DFT results

1. monoclinic Sc2S3 (C2/c, No. 15): DFT (r2SCAN) min. optical phonon freq. at Γ (imag. as negative) 116.1 cm^-1, linear CTE α_avg (300 K) 10.70 ×10⁻⁶ K⁻¹, heat-capacity-weighted average of the mode Grüneisen parameters at room temperature 1.182, constant-pressure heat capacity at room temperature 113.30 J/(mol K), entropy at 298.15 K 129.40 J/(mol K); vs lab value: Sc2S3 (Fddd): standard entropy = 29.5 cal/(mol K) (298 K)
2. B2 OsTi: r²SCAN+DMFT at 600 K with a fixed double counting percentage of magnetic-ion-derived states at the poorer edge of the DMFT gap Eg, reported as 0 if Eg is zero or set by a wide band 0.00 %, electronic heat capacity coefficient by DMFT 0.78 mJ/(mol K²)